Calculated properties

crystal	space group	case	lab value	method	result
TaWReSe6	P1	-	-	HSE06+D3	computed Eg^dir 1.49 eV; computed SOC-corrected band gap 1.19 eV; volumetric mass density 9.86 g/cm³; ΔE vs. competing phases -47 meV atom⁻¹
Na2B2O4(OH)4·6H2O	P-1	-	-	GW (G₀W₀@r2SCAN)	computed Eg^dir 8.56 eV; quasiparticle residue at the top of the valence band 0.81; spectral weight of the quasiparticle peak at the CBM 0.84
Bi8Zr3Ti5O28	P1	-	-	r2SCANh	computed Eg^dir 3.90 eV; computed SOC-corrected band gap 3.50 eV; volumetric mass density 7.28 g/cm³; ΔE vs. competing phases 26 meV atom⁻¹
KIn(TeO3)2	Pnma	on the r2SCAN structure	-	G₀W₀@r2SCAN	computed Eg^dir 5.04 eV
MnInO3	P63cm	-	-	HSE06	computed Eg^dir 2.47 eV
MgV5O10	P1	-	-	r2SCAN+U	computed Eg^dir 0.55 eV
CsTlCeBr6	P-31c	-	-	r2SCAN+rVV10	computed Eg^dir 1.22 eV; computed SOC-corrected band gap 1.11 eV
RaPdCl5	Immm	-	-	HSE06	computed Eg^dir 1.59 eV
chalcopyrite AgAlSe2	-	-	band gap 2.55 eV (chalcopyrite)	GW (G₀W₀@r2SCAN)	computed Eg^dir 2.60 eV; quasiparticle residue at the top of the valence band 0.77; spectral weight of the quasiparticle peak at the CBM 0.81; computed SOC-corrected band gap 2.56 eV; computed minimum direct band gap with spin-orbit coupling 2.56 eV
Ti2Pt2InSb	I-42d	-	-	r²SCAN	computed Eg^dir 0.92 eV; computed SOC-corrected band gap 0.82 eV
Ag3Bi3ZrSe8	R-3m	-	-	HSE06	computed Eg^dir 1.59 eV; computed SOC-corrected band gap 0.57 eV; computed minimum direct band gap with spin-orbit coupling 1.11 eV
ZnO	Pnma	-	ZnO (P63mc): band gap 3.44 eV (0 K, direct)	HSE06	computed Eg^dir 2.61 eV
C18H15CrNO3	P-1	-	-	HSE06	computed Eg^dir 3.98 eV; computed SOC-corrected band gap 3.98 eV
HgAl2S4	I-4	-	-	HSE06	computed Eg^dir 3.25 eV
ScAl3N4	Cm	-	-	GW (G₀W₀@r2SCAN)	computed Eg^dir 5.57 eV; quasiparticle residue at the top of the valence band 0.78; spectral weight of the quasiparticle peak at the CBM 0.82
K2BaIrO5	Immm	-	-	r²SCAN	computed Eg^dir 0.77 eV; computed SOC-corrected band gap 0.55 eV
Cs2Bi8Se13	P2_1/m	-	-	r2SCAN+rVV10	computed Eg^dir 0.81 eV; computed SOC-corrected band gap 0.37 eV
C12H14N4O4	P-1	-	-	HSE06	computed Eg^dir 2.56 eV; computed SOC-corrected band gap 2.52 eV
Sr2Ni(PO4)2	P2_1/c	-	-	HSE06	computed Eg^dir 5.55 eV
Ca2H3I	P-3m1	-	-	HSE06	computed Eg^dir 3.17 eV; computed SOC-corrected band gap 2.37 eV; computed minimum direct band gap with spin-orbit coupling 3.17 eV
Sr3OsN3	Cmcm	-	-	HSE06	computed Eg^dir 0.55 eV
Rb3LaY2S6	C2/m	-	-	HSE06	computed Eg^dir 3.63 eV; computed SOC-corrected band gap 3.31 eV
Ag6Si2O7	P2_1	-	-	HSE06	computed Eg^dir 1.81 eV; computed SOC-corrected band gap 1.48 eV
lime (CaO)	-	-	smallest direct gap 6.88 eV (NaCl type, single crystal, 2 K, direct gap at X point)	B3LYP	computed Eg^dir 6.08 eV